At the r2SCAN + spin-orbit coupling level, conduction-band electrons in ZrRhP (Pnma, orthorhombic) (remark: The undoped crystal's own electrons and holes change the coefficient by 10 μV/K or more up to 10²⁰ per cm³ at 300 K, up to 10²⁰ at 600 K and up to 10²¹ at 900 K, and the second set's often at heavier doping and lower temperature too. Those values, of which some even have their sign reversed, hang on the overlap, and on giving electrons and holes the same relaxation time. r2SCAN can close a real gap. HSE06 gives these bands no gap) shows a Seebeck coefficient at 900 K (doping 1e+18 per cm³) of -11 μV/K, a Seebeck coefficient at 900 K (doping 1e+19 per cm³) of -12 μV/K, a Seebeck coefficient at 900 K (doping 1e+20 per cm³) of -20 μV/K and a Seebeck coefficient at 900 K (doping 1e+21 per cm³) of -54 μV/K. At the HSE06 with r2SCAN's spin-orbit shift level, BiOCl on BiOI shows a calculated lower sheet's gap of 2.01 eV and a calculated upper sheet's gap of 3.51 eV. At the r2SCAN with HSE06 band edges level, substitutional fluorine on the sulfur site (F$_{S}$) in SrS$_{3}$ (strontium trisulfide) (P$\bar{4}$2$_{1}$m, tetragonal) (site 4e at 0.18 0.68 0.47) shows a zero phonon line (electron capture at charge 0) of 1.67 eV, a relaxation energy (electron capture at charge 0) of 0.69 eV, an emission peak if radiative (electron capture at charge 0) of 0.97 eV and an emission width at 300 K (electron capture at charge 0) of 0.47 eV. According to r2SCAN with HSE06 band edges, substitutional magnesium on the scandium site (Mg$_{Sc}$) in ScVO$_{2}$(SeO$_{3}$)$_{2}$ (P2$_{1}$/c, monoclinic) (in the growth that favours it most) (remark: further charges may be stable) has a formation energy with Fermi level at valence band top (charge 0) of 1.72 eV and a formation energy with Fermi level at valence band top (charge -1) of 2.76 eV. According to r2SCAN+rVV10, KGaGeSe3 (Cmcm) has a formation energy of -0.75 eV per atom. At the r2SCAN with HSE06 band edges level, Sb on Te's site in BaGeTeO6 (P312) (remark: further charges may be stable) shows a transition level above valence band (0/-1) of 1.84 eV and a transition level below conduction band (0/-1) of 3.19 eV. According to r2SCAN + spin-orbit coupling, SrSnVF$_{6}$ (P$\bar{3}$1c, trigonal) has a magnetic anisotropy constant of 0.010 MJ/m³ and a spin magnetisation of 0.24 T. According to r²SCAN, cuprostibite (dicopper antimonide) has a resistivity at 300 K (a) of 8.8 μΩ cm and a resistivity at 300 K (c) of 11 μΩ cm. According to HSE06, LiInGe$_{2}$O$_{6}$ (C2/c, monoclinic) has a calculated least direct gap of 4.65 eV and a calculated band gap with spin-orbit coupling of 4.43 eV. According to HSE06, CsVN$_{2}$ (C2/c, monoclinic) has a calculated least direct gap of 1.93 eV. At the r2SCAN+U+rVV10 level, CsTiBr$_{3}$ (C2/m, monoclinic) shows a vibrational free energy (50 K) of 18 meV/atom, a vibrational free energy (100 K) of 10 meV/atom, a vibrational free energy (200 K) of -21 meV/atom, a vibrational free energy (298 K) of -64 meV/atom, a vibrational free energy (600 K) of -239 meV/atom and a vibrational free energy (1000 K) of -531 meV/atom. According to r²SCAN, LiNi$_{4}$Cd (F$\bar{4}$3m, cubic) has a field gradient Vzz (Li) of 0.00 ×10²¹ V/m², a field gradient Vzz (Ni) of 0.14 ×10²¹ V/m², a field gradient's asymmetry (Ni) of 0.00, a quadrupole coupling size (Ni) of 0.558 MHz, a highest NQR line (Ni) of 0.279 MHz and a field gradient Vzz (Cd) of 0.00 ×10²¹ V/m². According to r2SCANh, Bi$_{2}$Ti$_{3}$O$_{9}$ (C2/c, monoclinic) has an electronic permittivity of 6.10, a lowest optical vibration at Γ of -80 cm⁻¹ and a highest vibration at Γ, with the longitudinal shift of 1046 cm⁻¹. At the r²SCAN level, CuCrSe2 (R3m) shows a switching barrier upper bound of 211 meV/atom, a polar well depth upper bound of 67.9 meV/atom, an ideal switching field upper bound of 286 MV/cm and a non-polar reference's energy above the crystal of 67.9 meV/atom. At the PET-MAD level, ScZrN$_{2}$(10$\bar{1}$4) (R$\bar{3}$m, rhombohedral) shows an adsorption energy of whole H2O by a learned potential, which relaxed the structures of -0.70 eV. At the r2SCAN+rVV10 level, Bi3AsS3 (P21/m) (remark: has imaginary modes) shows a most imaginary phonon frequency of -46 cm-1 and a highest phonon frequency of 310 cm-1.